Computed values

HSE06+D3 gives IBr (space group Cmcm, orthorhombic) a unit cell volume (Z = 4) of 336.8 Å³ and a volume per atom of 42.10 Å³.
DFT (r2SCAN) predicts that Sr3Pd2As2 (space group Immm, orthorhombic) has a unit cell volume of 385.1 Å³ and a number of formula units Z of 2.
optB86b-vdW predicts that theta-CuAl2 (space group I4/mcm) has a unit cell volume of 176.9 Å³, a number of atoms in the cell of 12 and a volume per atom of 14.74 Å³.
DFT (r2SCAN) gives PrAl2Si2 (space group P-3m1, trigonal) a unit cell volume of 106.4 Å³, a number of formula units Z of 1 and a volume per atom of 21.29 Å³.
DFT (PBEsol) gives pyrite-type OsS2 a unit cell volume of 176.4 Å³ and a number of atoms in the cell of 12.
DFT (r2SCAN) predicts that Sr3Mn2As2F4 (space group R-3m, rhombohedral) has a unit cell volume (hexagonal axes) of 640.9 Å³, a number of atoms in the cell of 33 and a volume per atom of 19.42 Å³.
DFT (PBEsol) gives Ni4Cu3Ag2 (space group Imm2) a unit cell volume of 217.0 Å³ and a number of formula units Z of 2.
DFT (PBEsol) gives AuSbTe (space group C2/m, monoclinic) a unit cell volume of 303.2 Å³ and a number of formula units Z of 4.